DFT results

Ba2Au6Si3 (P-62m) by DFT (r2SCAN) -> real part of the dielectric constant at a wavelength of 633 nm -2.7, imaginary part of the relative permittivity at 633 nm 14